Calculated properties

crystal & space group & method & remark & result \\
\hline
Ge1 Nb2 Pd2 Si1 & Pmn21 & DFT-PBEsol & - & cell volume V 182.2 Å³; number of formula units Z 2 \\
Cu1 Nd1 Sn3 & I4mm & MACE-MPA-0 (machine-learned potential) & not the ground state & unit-cell volume 254.3 Å³; number of formula units Z 2; volume per atom 25.43 Å³ \\
Hg3 Te4 Tl2 & C2/c & r2SCANh & - & unit cell volume 1227 Å³; number of formula units Z 4; volume per atom 34.07 Å³ \\
S1 Se1 Sn2 & Pmn21 & rVV10 & - & cell volume 219.7 Å³; number of formula units Z 2; volume per atom 27.47 Å³ \\
Li1 Na1 Nb2 Se6 & R3 & DFT-PBEsol & - & unit cell volume (hexagonal axes) 692.3 Å³; number of formula units Z 3; volume per atom 23.08 Å³ \\
O1 Sc2 Se2 & C2/m & DFT-r2SCAN & - & cell volume V (20 atoms) 405.6 Å³ \\
CrAu7 & P4/mmm & DFT-PBEsol & - & unit-cell volume (Z = 1) 133.8 Å³ \\
As1 Mg2 N3 & Cmc21 & DFT-r2SCAN & - & unit cell volume 287.3 Å³; number of atoms in the cell 24; volume per atom 11.97 Å³ \\
Hf1 Mg1 O6 Zn3 & R3m & SevenNet-l3i5 (machine-learned potential) & - & cell volume V (hexagonal axes) 404.9 Å³; number of formula units Z 3; volume per atom 12.27 Å³ \\
Al2 P1 Sb1 & P-4m2 & DFT-PBEsol & - & unit cell volume 97.78 Å³; number of formula units Z 1 \\
Ca12AgZn6 & Im-3 & DFT-r2SCAN & - & unit cell volume 1151 Å³; number of formula units Z 2 \\
Al1 Cd1 Cu1 Te3 & Cm & r2SCAN+rVV10 & - & unit cell volume (Z = 2) 352.2 Å³ \\
Fe1 Mo1 Ni2 & P4/mmm & SevenNet-0 (machine-learned potential) & - & volume of the conventional unit cell 47.72 Å³; number of formula units Z 1 \\
B2 ScAl & Pm-3m & vdW-DF-cx & - & volume of the unit cell 37.72 Å³; number of formula units Z 1; volume per atom 18.86 Å³ \\
Bi2 Hf6 Sn1 & P-6 & PET-MAD-S 1.6 (machine-learned potential) & - & unit cell volume 205.1 Å³; number of atoms in the cell 9; volume per atom 22.79 Å³ \\
CsIF6 & R-3 & r2SCAN+D3(BJ)-ATM & - & volume of the conventional unit cell (hexagonal axes) 444.1 Å³; number of atoms in the cell 24; volume per atom 18.50 Å³ \\
Al1 Co2 Lu2 & Immm & SevenNet-l3i5 (machine-learned potential) & - & conventional cell volume (10 atoms) 174.9 Å³ \\
H1 In1 O2 & Pmn21 & r2SCAN+rVV10 & - & volume of the conventional unit cell (Z = 2) 79.44 Å³ \\
ordered Cd0.2Hg0.8Te & I-4m2 & PW91 & - & unit-cell volume (20 atoms) 731.7 Å³; volume per atom 36.59 Å³ \\
CrB-type PrNi & - & BEEF-vdW & - & conventional cell volume 183.4 Å³; number of formula units Z 4; volume per atom 22.92 Å³ \\
Co2 Hf3 Rh1 & Cmmm & SG4 & - & unit cell volume 187.9 Å³; number of atoms in the cell 12 \\
Bi2 O4 Yb1 & P21/m & r2SCAN+rVV10 & - & volume of the conventional unit cell (Z = 2) 226.4 Å³ \\
La2 N1 Pt1 Zn1 & P4/mmm & DFT-r2SCAN & - & volume of the unit cell 103.6 Å³; number of formula units Z 1; volume per atom 20.72 Å³ \\
B1 C1 Nb2 & Cmcm & DFT-r2SCAN & - & volume of the conventional unit cell 184.2 Å³; number of formula units Z 4 \\